First-principles data

[DFT (PBEsol)] cubic CW: shear modulus = 178 GPa, Young's modulus = 465 GPa [lab value: CW (hexagonal, P-6m2): shear modulus = 282 GPa; CW (simple hexagonal, P-6m2): Young's modulus = 696 GPa]
[r2SCAN+U] As2FeO8Sc (I-4m2, tetragonal): shear modulus = 73.0 GPa, Young's modulus = 191 GPa, Poisson ratio = 0.31, density = 4.69 g/cm³, hydrostatic bulk modulus = 161 GPa, universal anisotropy index = 0.63
[r2SCAN meta-GGA] rock-salt InSe: shear modulus = 11.9 GPa, Young's modulus = 33.4 GPa, Poisson ratio = 0.40, density = 6.39 g/cm³, hydrostatic bulk modulus = 57.8 GPa, universal anisotropy index = 0.73 [lab value: bulk modulus = 51.2 GPa (rock-salt, high-pressure phase, equation of state extrapolated to zero pressure, powder XRD); InSe (phase not stated): density = 5.55 g/cm³]
[r2SCAN meta-GGA] Sr3Zn2In4 (C2/m): shear modulus = 26.9 GPa, Young's modulus = 65.6 GPa, Poisson ratio = 0.22, density = 5.50 g/cm³, hydrostatic bulk modulus = 37.7 GPa, universal anisotropy index = 0.55
[r2SCAN meta-GGA] BaRhSn3 intermetallic (I4mm, tetragonal): shear modulus = 31.5 GPa, Young's modulus = 82.0 GPa, Poisson ratio = 0.30, density = 7.45 g/cm³, hydrostatic bulk modulus = 68.4 GPa, universal anisotropy index = 0.04
[r2SCAN+U] AgCoF3 (silver cobalt fluoride) (P-1, triclinic): shear modulus = 10.2 GPa, Young's modulus = 29.4 GPa, Poisson ratio = 0.44, density = 5.35 g/cm³, hydrostatic bulk modulus = 77.7 GPa, universal anisotropy index = 1.0
[r2SCAN meta-GGA] ScHfCu2 (Fm-3m): shear modulus = 45 GPa, Young's modulus = 120 GPa
[r2SCAN+rVV10] BaLa2Te4 (barium lanthanum telluride) (Cmcm, orthorhombic): shear modulus = 16.1 GPa, Young's modulus = 42.5 GPa, Poisson ratio = 0.32, density = 5.58 g/cm³, hydrostatic bulk modulus = 39.0 GPa, universal anisotropy index = 0.59
[r2SCAN meta-GGA] Sc5ZrNi4 intermetallic (P4/mmm, tetragonal): shear modulus = 46.3 GPa, Young's modulus = 120 GPa, Poisson ratio = 0.30, density = 5.32 g/cm³, hydrostatic bulk modulus = 100 GPa, universal anisotropy index = 0.04
[r2SCAN meta-GGA] Hf2VMoSi2 (hafnium vanadium molybdenum silicide) (P-4m2, tetragonal): shear modulus = 58 GPa, Young's modulus = 157 GPa
[r2SCAN meta-GGA] CSc8Se3Te4 (R-3m, rhombohedral): shear modulus = 51.6 GPa, Young's modulus = 128 GPa, Poisson ratio = 0.24, density = 5.32 g/cm³, hydrostatic bulk modulus = 80.4 GPa, universal anisotropy index = 0.25
[r2SCAN meta-GGA] CaLa2Cu6 intermetallic (P6/mmm, hexagonal): shear modulus = 16 GPa, Young's modulus = 46 GPa
[r2SCAN meta-GGA] LaScSe2 (lanthanum scandium selenide) (R-3m, rhombohedral): shear modulus = 36.9 GPa, Young's modulus = 95.7 GPa, Poisson ratio = 0.30, density = 5.88 g/cm³, hydrostatic bulk modulus = 78.6 GPa, universal anisotropy index = 2.9
[r2SCAN meta-GGA] Y12Co6Sn intermetallic (Im-3, cubic): shear modulus = 35.0 GPa, Young's modulus = 86.8 GPa, Poisson ratio = 0.24, density = 5.55 g/cm³, hydrostatic bulk modulus = 55.4 GPa, universal anisotropy index = 0.00
[r2SCAN+rVV10] AlTe (aluminum telluride) (R-3m, rhombohedral): shear modulus = 15.8 GPa, Young's modulus = 39.2 GPa, Poisson ratio = 0.24, density = 4.09 g/cm³, hydrostatic bulk modulus = 22.3 GPa, universal anisotropy index = 1.9
[r2SCAN meta-GGA] FeCo4Ga5 (P4/mmm): shear modulus = 86.2 GPa, Young's modulus = 220 GPa, Poisson ratio = 0.27, density = 8.93 g/cm³, hydrostatic bulk modulus = 161 GPa, universal anisotropy index = 0.42
[r2SCAN+rVV10] AuScSnTe3 (P21/m): shear modulus = 12.6 GPa, Young's modulus = 33.6 GPa, Poisson ratio = 0.33, density = 7.40 g/cm³, hydrostatic bulk modulus = 33.5 GPa, universal anisotropy index = 13
[r2SCAN+rVV10] YB (yttrium boride) (R-3m, rhombohedral): shear modulus = 31 GPa, Young's modulus = 83 GPa
[r2SCAN meta-GGA] BaO6RuTe (P312, trigonal): shear modulus = 39.3 GPa, Young's modulus = 104 GPa, Poisson ratio = 0.32, density = 5.53 g/cm³, hydrostatic bulk modulus = 89.3 GPa, universal anisotropy index = 1.3
[r2SCAN meta-GGA] ZrRuC (zirconium ruthenium carbide) (P-62m, hexagonal): shear modulus = 132 GPa, Young's modulus = 338 GPa, Poisson ratio = 0.28, density = 8.95 g/cm³, hydrostatic bulk modulus = 260 GPa, universal anisotropy index = 0.03
[r2SCAN+U] Na3MgMn2O6 (sodium magnesium manganese oxide) (P1, triclinic): shear modulus = 78.6 GPa, Young's modulus = 193 GPa, Poisson ratio = 0.23, density = 4.02 g/cm³, hydrostatic bulk modulus = 117 GPa, universal anisotropy index = 0.30
[r2SCAN+rVV10] ordered Bi2Se2.5S0.5 (C2/m, monoclinic): shear modulus = 20 GPa, Young's modulus = 51 GPa
[r2SCAN meta-GGA] BaCaFe2N2 (barium calcium iron nitride) (P-4m2, tetragonal): shear modulus = 45 GPa, Young's modulus = 116 GPa
[r2SCAN meta-GGA] Pd4Ag3 intermetallic (I4/mmm, tetragonal): shear modulus = 48.3 GPa, Young's modulus = 130 GPa, Poisson ratio = 0.35, density = 11.2 g/cm³, hydrostatic bulk modulus = 145 GPa, universal anisotropy index = 1.1
[r2SCAN+U] Co2P2O7·2H2O (P21/c): shear modulus = 37.9 GPa, Young's modulus = 97.0 GPa, Poisson ratio = 0.28, density = 3.35 g/cm³, hydrostatic bulk modulus = 70.9 GPa, universal anisotropy index = 0.53
[r2SCAN meta-GGA] CsHfKMoN4 (P213, cubic): shear modulus = 29 GPa, Young's modulus = 75 GPa
[r2SCAN+rVV10] Mg3Ni2Sn intermetallic (Fd-3m, cubic): shear modulus = 45 GPa, Young's modulus = 115 GPa
[r2SCAN+U] Ba3Cr2ZrO9 (C2): shear modulus = 103 GPa, Young's modulus = 253 GPa, Poisson ratio = 0.22, density = 6.42 g/cm³, hydrostatic bulk modulus = 151 GPa, universal anisotropy index = 0.10
[r2SCAN meta-GGA] Ti2TaSi2 (P4/mbm): shear modulus = 118 GPa, Young's modulus = 288 GPa, Poisson ratio = 0.23, density = 7.27 g/cm³, hydrostatic bulk modulus = 171 GPa, universal anisotropy index = 0.37
[r2SCAN+rVV10] Ba8AgP5 (barium silver phosphide) (I-4, tetragonal): shear modulus = 19 GPa, Young's modulus = 49 GPa
[r2SCAN meta-GGA] Ta2Ni4Ir3Al6 intermetallic (R3m, rhombohedral): shear modulus = 77 GPa, Young's modulus = 204 GPa
[r2SCAN meta-GGA] K2Mg2O7Si2 (P-31m, trigonal): shear modulus = 80.7 GPa, Young's modulus = 199 GPa, Poisson ratio = 0.23, density = 3.33 g/cm³, hydrostatic bulk modulus = 122 GPa, universal anisotropy index = 0.46